Computed values

* Y2SnI2 (P-3m1): r2SCAN+rVV10 E$_{hull}$ 0.0 meV per atom, E$_{coh}$ 4.33 eV/atom, theoretical density 5.19 g/cm³, ΔH$_{f}$ (incl. SOC) -1.311 eV/atom
* (NH$_{4}$)$_{2}$TiF$_{6}$ (P$\bar{3}$m1): r2SCAN+rVV10 E$_{hull}$ 0.0 meV per atom, E$_{coh}$ 4.09 eV/atom, theoretical density 2.39 g/cm³
* Sr$_{2}$AuP (R$\bar{3}$m): r2SCAN+rVV10 E$_{hull}$ 94 meV per atom, E$_{coh}$ 3.81 eV/atom, theoretical density 5.44 g/cm³, ΔH$_{f}$ (incl. SOC) -0.972 eV/atom
* K$_{3}$ZrS$_{3}$ (C2/m): r2SCAN+rVV10 E$_{hull}$ 56 meV per atom, E$_{coh}$ 4.09 eV/atom, theoretical density 2.40 g/cm³
* Li2B10H10 (P6422): r2SCAN E$_{hull}$ 63 meV per atom, E$_{coh}$ 4.31 eV/atom, theoretical density 1.05 g/cm³
* Fr$_{4}$RuO$_{4}$ (I4/m): r2SCAN+rVV10 E$_{hull}$ 0.0 meV per atom, theoretical density 7.67 g/cm³, ΔH$_{f}$ (incl. SOC) -1.356 eV/atom
* C$_{18}$H$_{9}$BF$_{10}$N$_{2}$ (P$\bar{1}$): r2SCAN+rVV10 E$_{hull}$ 439 meV per atom, E$_{coh}$ 5.15 eV/atom, theoretical density 1.90 g/cm³
* BaZnFeF$_{7}$ (P2$_{1}$/c): r2SCAN+U E$_{hull}$ 0.0 meV per atom, theoretical density 4.93 g/cm³
* NaCdAuTe2 (Pccm): r2SCAN+rVV10 E$_{hull}$ 42 meV per atom, E$_{coh}$ 2.78 eV/atom, theoretical density 6.58 g/cm³, ΔH$_{f}$ (incl. SOC) -0.508 eV/atom
* ZnPuF6·3H2O (C2/c): r2SCAN E$_{hull}$ 0.0 meV per atom, E$_{coh}$ 4.08 eV/atom, theoretical density 4.83 g/cm³, ΔH$_{f}$ (incl. SOC) -2.180 eV/atom
* Np$_{2}$O$_{2}$Cl$_{4}$F (C2/m): r2SCAN+U E$_{hull}$ 0.0 meV per atom, theoretical density 5.24 g/cm³
* Rb$_{3}$Br$_{2}$Cl (P$\bar{3}$m1): r2SCAN+rVV10 E$_{hull}$ 6 meV per atom, E$_{coh}$ 3.21 eV/atom, theoretical density 3.26 g/cm³
* Er$_{2}$S$_{3}$ (Pnma): r2SCAN (remark: 4f levels left out) E$_{hull}$ 21 meV per atom, theoretical density 6.85 g/cm³ [measured: Er2S3 (monoclinic, P21/m): density 6.21 g/cm³]
* olivine NaYGeO$_{4}$: r2SCAN E$_{hull}$ 0.0 meV per atom, E$_{coh}$ 5.61 eV/atom, theoretical density 4.27 g/cm³ [measured: NaYGeO4 (γ-Ca2SiO4 type, Pna21): density 4.15 g/cm³ (single crystal, X-ray density, X-ray diffraction)]
* Ra$_{2}$MnPaO$_{6}$ (I4/mmm): r2SCAN+U E$_{hull}$ 0.0 meV per atom, theoretical density 8.86 g/cm³, ΔH$_{f}$ (incl. SOC) -3.197 eV/atom
* C11H12N2O2 (P-1): r2SCAN+rVV10 E$_{hull}$ 264 meV per atom, E$_{coh}$ 4.85 eV/atom, theoretical density 1.40 g/cm³
* BaSn$_{2}$O$_{3}$ (Imma): r2SCAN E$_{hull}$ 98 meV per atom, E$_{coh}$ 4.80 eV/atom, theoretical density 5.44 g/cm³, ΔH$_{f}$ (incl. SOC) -1.948 eV/atom
* Na3GaS3 (P21/c): r2SCAN E$_{hull}$ 0.0 meV per atom, E$_{coh}$ 3.36 eV/atom, theoretical density 2.49 g/cm³
* tetragonal spinel CuCr$_{2}$O$_{4}$: r2SCAN E$_{hull}$ 8 meV per atom, E$_{coh}$ 5.13 eV/atom, theoretical density 5.47 g/cm³ [measured: density 5.4 g/cm³ (tetragonal, 298 K)]
* Rb$_{3}$Bi$_{3}$SnS$_{8}$ (R$\bar{3}$m): r2SCAN+rVV10 E$_{hull}$ 16 meV per atom, E$_{coh}$ 3.39 eV/atom, theoretical density 4.74 g/cm³, ΔH$_{f}$ (incl. SOC) -0.771 eV/atom
* NaPdPS$_{4}$ (I4/mcm): r2SCAN E$_{hull}$ 0.0 meV per atom, E$_{coh}$ 3.59 eV/atom, theoretical density 2.87 g/cm³
* NaNpP$_{2}$O$_{7}$ (C2): r2SCAN E$_{hull}$ 61 meV per atom, E$_{coh}$ 5.65 eV/atom, theoretical density 4.66 g/cm³, ΔH$_{f}$ (incl. SOC) -2.703 eV/atom
* BaSr$_{5}$Po$_{6}$ (C2/m): r2SCAN+rVV10 E$_{hull}$ 6 meV per atom, E$_{coh}$ 3.99 eV/atom, theoretical density 6.25 g/cm³, ΔH$_{f}$ (incl. SOC) -1.668 eV/atom
* Na$_{2}$Ca$_{3}$HfO$_{6}$ (C2/m): r2SCAN E$_{hull}$ 31 meV per atom, E$_{coh}$ 5.65 eV/atom, theoretical density 4.74 g/cm³, ΔH$_{f}$ (incl. SOC) -3.001 eV/atom
* PdSnS$_{3}$ (C2/m): r2SCAN+rVV10 E$_{hull}$ 88 meV per atom, E$_{coh}$ 3.84 eV/atom, theoretical density 4.57 g/cm³, ΔH$_{f}$ (incl. SOC) -0.409 eV/atom
* Re2O7 (P212121): r2SCAN+rVV10 E$_{hull}$ 0.0 meV per atom, E$_{coh}$ 5.64 eV/atom, theoretical density 6.46 g/cm³, ΔH$_{f}$ (incl. SOC) -1.629 eV/atom [measured: cohesive energy 5.2299 eV per atom (rhombic, 0 K), density 6.1 g/cm³ (298 K), formation enthalpy -1272.8 kJ/mol (298 K)]
* Zn$_{2}$MnSbO$_{6}$ (P2$_{1}$/m): r2SCAN+U E$_{hull}$ 85 meV per atom, theoretical density 6.41 g/cm³, ΔH$_{f}$ (incl. SOC) -1.712 eV/atom
* Li$_{2}$TlRhF$_{6}$ (C2/c): r2SCAN E$_{hull}$ 41 meV per atom, E$_{coh}$ 3.98 eV/atom, theoretical density 5.40 g/cm³, ΔH$_{f}$ (incl. SOC) -2.363 eV/atom
* SrZrGeO$_{5}$ (C2/c): r2SCAN E$_{hull}$ 0.0 meV per atom, E$_{coh}$ 6.18 eV/atom, theoretical density 4.87 g/cm³
* BaFeRhO$_{6}$ (P312): r2SCAN+U E$_{hull}$ 84 meV per atom, theoretical density 5.11 g/cm³
* LiGaAs$_{2}$O$_{7}$ (C2): r2SCAN E$_{hull}$ 0.0 meV per atom, E$_{coh}$ 4.41 eV/atom, theoretical density 4.52 g/cm³ [measured: LiGaAs2O7 (monoclinic): density 4.543 g/cm³ (X-ray density from lattice parameters)]
* NbRhSe$_{4}$ (Pmn2$_{1}$): r2SCAN+rVV10 E$_{hull}$ 0.0 meV per atom, E$_{coh}$ 4.69 eV/atom, theoretical density 6.52 g/cm³